Task: estimate the r2SCAN+U result for Fe1 Mn2 O5 (Cmcm, no. 63) (remark: has imaginary modes; may be too low, without LO-TO splitting).
Answer: maximum phonon wavenumber 767 cm-1

Q: What does DFT (r2SCAN) give for SrPt2Al2 (I4/mmm)?
A: The unscreened Drude plasma energy is 5.85 eV, the minimum Drude plasma frequency over polarization directions is 4.25 eV, the position of the lowest plasmon resonance is 13.87 eV, the localised surface plasmon Q factor (−ε1/ε2) for 633 nm light is 1.1, the solar absorptance of an opaque sample is 30 % and the light transmittance τv of a 10 nm layer is 35 %.

Q: What does r2SCAN+SOC give for ordered Ba0.5Sr0.5S (R3m, no. 160)?
A: The valence-band spin splitting is 0.00 meV and the spin splitting ΔCB is 0.00 meV.

Task: estimate the DFT (r2SCAN) result for Al2 Ca5 O14 Si3 (P1, no. 1).
Answer: volume per atom 13.5 Å^3/atom

Task: estimate the DFT-PBEsol result for As substituting for Sb (site 4 of 6) in Ga1 In5 Sb6 (Cm, no. 8) (1 in 18).
Answer: energy of substitution -0.20 eV

Q: What does DFT (r2SCAN) give for Cs1 F6 Ga3 O6 Se2 (P6_3mc, no. 186)?
A: The abs(CQ) for Ga is 31.8 MHz and the Ga NQR frequency ν_NQR (highest line) is 15.9 MHz.

Task: estimate the r2SCAN+rVV10 result for Nb1 Ni2 Se2 Te1 (P2_1/m, no. 11).
Answer: average net Bader charge per Ni atom 0.01 e, average net Bader charge per Nb atom 1.45 e, average net Bader charge per Te atom -0.29 e and average net Bader charge per Se atom -0.59 e

Task: estimate the DFT (r2SCAN) result for Mn1 S4 Sc2 (C2/m, no. 12).
Answer: 44 component of the elastic stiffness tensor in Voigt notation 44.4 GPa, 55 component of the elastic stiffness tensor in Voigt notation 43.4 GPa, 66 component of the elastic stiffness tensor in Voigt notation 23.2 GPa, 15 component of the elastic stiffness tensor in Voigt notation -0.5 GPa, 25 component of the elastic stiffness tensor in Voigt notation -0.2 GPa and 35 component of the elastic stiffness tensor in Voigt notation -2.5 GPa